Simulation summary

Zn$_2$Ag$_2$Ba$_3$P$_4$ [P-3m1] by r2SCAN with spin–orbit coupling (remark: The undoped crystal's own electrons and holes change the coefficient by 10 μV/K or more up to 10²⁰ per cm³ at 300 K, up to 10²⁰ at 600 K and up to 10²⁰ at 900 K, and the second set's often at heavier doping and lower temperature too. Those values hang on the overlap, and on giving electrons and holes the same relaxation time. r2SCAN can close a real gap) → ratio of a-axis electrical conductivity to relaxation time at 600 K without doping 22 ×10¹⁸ per Ω m s, ratio of a-axis electrical conductivity to relaxation time at 900 K without doping 26 ×10¹⁸ per Ω m s
C30H22F10N2O4 [P-1] by r2SCAN+rVV10 → nearest-neighbour H–O distance 0.99 Å, nearest-neighbour H–N distance 1.01 Å, nearest-neighbour C–H distance 1.08 Å, nearest-neighbour C–O distance 1.23 Å, nearest-neighbour C–F distance 1.33 Å, nearest-neighbour spacing d(C–C) 1.38 Å
AuTa$_4$ [Fmmm], -3% biaxial strain in the (010) plane, other dimensions held by GGA-PBEsol → density of electronic states g(E) within roughly 0.2 eV on either side of the Fermi level 0.845 states/eV per atom, total energy per atom referenced to zero strain 49.21 meV per atom, mean biaxial stress (tension positive) -16.57 GPa
TeSe [Pmmn] by r2SCAN+rVV10 → ε$_1$ at 633 nm 4.6, ε$_2$ at 633 nm 7.4
In3GaO6 [Ia-3], Si on Ga's site, in the growth that favours it most by r2SCAN with HSE06 band edges (remark: further charges may be stable) → defect formation energy at mid-gap -0.26 eV
Ru$_2$SrO$_6$ [P-31m] by PET-OMat-S (machine-learned potential) → bulk modulus K 91 GPa
junction between GaSb and In$_{0.4375}$Al$_{0.125}$Ga$_{0.4375}$As$_{0.75}$Sb$_{0.25}$, coherently strained to (001)-oriented GaSb by HSE06 with spin–orbit coupling → conduction band lineup (In$_{0.4375}$Al$_{0.125}$Ga$_{0.4375}$As$_{0.75}$Sb$_{0.25}$ measured from GaSb) -0.605 eV, valence band lineup (GaSb measured from In$_{0.4375}$Al$_{0.125}$Ga$_{0.4375}$As$_{0.75}$Sb$_{0.25}$) 0.336 eV, calculated bandgap of GaSb 0.589 eV, calculated bandgap of In$_{0.4375}$Al$_{0.125}$Ga$_{0.4375}$As$_{0.75}$Sb$_{0.25}$ 0.321 eV
body-centered cubic V(100) on cubic CaO(100) by r2SCAN+rVV10 → minimum interfacial distance 2.07 Å, interface dipole barrier 2.89 eV